Simulation summary

EuCrTeO6 in P-31c by PBEsol+U => static dielectric constant 13.8
TiW in Cmmm by r2SCAN => total spin moment (SOC included) 0.32 μB per formula unit
CmZnSbO in P4/nmm by HSE06 => calculated energy band gap 0.89 eV
Ni12ZnGe3 in P4/mmm by r2SCAN => calculated energy band gap 0.00 eV
GaV2O4 in I41/amd by r2SCAN+U => current spin polarization along the optimal direction 76 %, maximum altermagnetic splitting ΔE_max 0.87 eV, average altermagnetic (AM) splitting of opposite-spin bands 0.096 eV
SrLaAgSe2S in Cmcm, Ag vacancy by HSE06 => (1+/1−) thermodynamic transition level above the valence band edge 0.58 eV, (1+/1−) thermodynamic transition level below the conduction band edge 1.73 eV
PrSF in P4/nmm, absolute temperature 600 K by r2SCAN => lattice contribution to the thermal conductivity parallel to a 2.8 W m-1 K-1, κL,b 2.8 W m-1 K-1, c-axis lattice thermal conductivity 2.5 W m-1 K-1
Y2Cu7Ga3 in P2/m by r2SCAN => Y-4d N(EF) per eV per Y atom 0.74, Cu-3d N(EF) per eV per Cu atom 0.11, Ga-4s N(EF) per eV per Ga atom 0.038, Ga-4p N(EF) per eV per Ga atom 0.41
manganese ditelluride (MnTe2) in Pnnm by r2SCAN => largest local moment 4.34 μB, μ0M 0.00 T, magnitude of the spin polarisation of the Fermi-level density of states 0.00 %, energy of the lowest non-ferromagnetic order relative to the ferromagnetic state -103.6 meV per magnetic atom [expt.: MnTe2 (pyrite, Pa-3): ordered moment 5 μB (for Mn)]
Ba3Mg in P4/mmm by r2SCAN => μ0M 0.006 T, spin polarization P at the Fermi energy -22 %
Pd2Cd2Al in I4/mmm, (001) surface by r2SCAN => vacuum work function 4.01 eV
TiRuRhAl in F-43m, +1.2% biaxial strain in the (110) plane by MS0 => atomic volume 14.0 A^3/atom
Zr3Te in Pm-3m by optB88-vdW (remark: doubtful) => mean Fermi speed 3.348 10⁵ m/s
LiHg2GaTe4 in I-42m by PBEsol => wavenumber of the lowest-lying optical phonon at the Brillouin zone centre (negative if imaginary) 27.38 cm-1
Au2ZnSiTe4 in I-4, same cell size and shape as Ag2ZnSiTe4 by PBEsol => wavenumber of the lowest-lying optical phonon at the Brillouin zone centre (negative if imaginary) 21.97 cm-1
AuSiF6 in P-1 by r2SCAN+rVV10 (remark: without LO-TO splitting) => highest Γ-point phonon frequency 849 cm-1
1L-WSe2/a-Al0.8Hf0.2O1.6 interface by dielectric-dependent PBE0 (remark: a learned potential made the glass; this method failed its lab check) => calculated electronic band gap of the insulating layer 7.077 eV
Ti2SnO6 in I41/amd by HSE06 => calculated minimum direct energy gap 3.97 eV
Zn4SeS3(11-20) slab in R3m, outermost layer Zn4SeS3, subsurface Zn4SeS3 by r2SCAN => surface energy γ 0.49 J/m²
KOsO4 in I41/a by r2SCAN => magnitude of the Os spin magnetic moment with spin-orbit coupling 0.29 μB
Fe2Ir in C2/m by r2SCAN => elastic constant C11 301 GPa, elastic constant C12 162 GPa, elastic constant C13 154 GPa, elastic constant C22 283 GPa, elastic constant C23 191 GPa, elastic constant C33 316 GPa
LiMgH3 in R3c by LDA => atomic volume 8.9 A^3/atom
YAgIn6 in Cmmm by r2SCAN => average net Bader charge per Y atom 1.49 e, average net Bader charge per Ag atom -0.40 e, average net Bader charge per In atom -0.18 e
SnSiO4 in I-4 by N12 => atomic volume 18.7 A^3/atom